formula  space group  case  functional  remark  result
Sc<sub>5</sub>As<sub>2</sub>S  Pnma, no. 62  -  r2SCAN+rVV10  -  computed bandgap energy 0.0 eV
crystalline AuTc on amorphous ZrO2 with 7 O/nm² between them  -  -  DFT-r2SCAN  a learned potential made the glass; this method failed its lab check  Φ<sub>m</sub>,eff 5.234 eV
aluminum chromium selenide AlCr<sub>4</sub>Se<sub>8</sub>  F-43m, no. 216  -  DFT-r2SCAN  -  aluminum electric field gradient (V<sub>zz</sub>) 0.00 ×10²¹ V/m²; chromium electric field gradient (V<sub>zz</sub>) -0.17 ×10²¹ V/m²; η of the EFG at Cr 0.00; Cr quadrupolar coupling magnitude 0.601 MHz; highest Cr NQR frequency 0.300 MHz
BeGaBO<sub>4</sub>  I-4, no. 82  -  DFT-r2SCAN  -  shear modulus G 96 GPa; Young's modulus 245 GPa
La-Ni-Pd-Sn compound La<sub>3</sub>NiPd<sub>2</sub>Sn<sub>3</sub>  P-62m, no. 189  -  DFT-r2SCAN  -  root-mean-square displacement of lanthanum along the c axis at 298 K 0.083 Å; rms vibrational amplitude of lanthanum in a direction perpendicular to c at 298 K 0.086 Å; root-mean-square displacement of nickel along the c axis at 298 K 0.084 Å; rms vibrational amplitude of nickel in a direction perpendicular to c at 298 K 0.107 Å; root-mean-square displacement of palladium along the c axis at 298 K 0.102 Å; rms vibrational amplitude of palladium in a direction perpendicular to c at 298 K 0.105 Å
strontium nickel rhodium antimonide SrNiRhSb<sub>2</sub>  P4/nmm, no. 129  -  DFT-r2SCAN  -  strontium electric field gradient (V<sub>zz</sub>) 1.70 ×10²¹ V/m²; η of the EFG at Sr 0.00; Sr quadrupolar coupling magnitude 12.6 MHz; highest Sr NQR frequency 2.09 MHz; nickel electric field gradient (V<sub>zz</sub>) -0.54 ×10²¹ V/m²; η of the EFG at Ni 0.00
vanadium chromium carbide VCrC  P2<sub>1</sub>2<sub>1</sub>2, no. 18  (1 2 0) face  DFT-r2SCAN  -  specific surface energy 2.9 J/m2
Hf-Au-Zn compound HfAu<sub>4</sub>Zn  Cmmm, no. 65  -  DFT-PBEsol  -  min. optical phonon freq. at Γ (imag. as negative) 23.64 cm^-1; dimensionless electron–phonon coupling λ<sub>el</sub>-ph 0.385; mean free path l<sub>e</sub> of conduction electrons at 300 K 8.575 nm